Simulation summary

WTeSe on HfS2; HSE06 with r2SCAN's spin-orbit shift; computed band gap Eg of HfS2 2.01 eV; computed band gap Eg of WTeSe 1.49 eV
orthorhombic C6H4Cl2N2Ni (space group Pnma); r2SCAN+rVV10; E_hull 256 meV per atom; cohesive energy 5.00 eV per atom; mass density 2.03 g/cm^3
monoclinic Ag2HgGeTeSe3 (space group Cm); r2SCANh; net spin moment 0.00 μB per atom
InAlS3 (space group R3c); PET-OMat-S (machine-learned potential); elastic stiffness c44 29.13 GPa; ν (Hill average) 0.309; longitudinal wave velocity of the polycrystalline aggregate 5.628 km/s; aggregate shear-wave velocity VS 2.956 km/s; Debye temperature from elastic wave velocities 363.1 K
Cm3P2S (space group Immm); r2SCAN meta-GGA; Cm-6d N(EF) in states per eV per Cm atom 0.36; Cm-5f N(EF) in states per eV per Cm atom 0.093; partial DOS of P 3p states at EF per eV and P atom 0.065; partial DOS of S 3p states at EF per eV and S atom 0.039
monoclinic Sr2FeRuO6 (space group C2/m), (010) surface plane; r2SCAN meta-GGA; surface IP 5.14 eV
chalcopyrite AgInTe2(110)/cubic InSb(110) heterojunction; r2SCAN+rVV10 (remark: not checked against measurements); ΔEv (AgInTe2 relative to InSb) -0.28 eV; ΔEc (AgInTe2 relative to InSb) 0.23 eV
C19H13Br2N3O2 (space group C2/c); r2SCAN+rVV10; E_form -0.09 eV per atom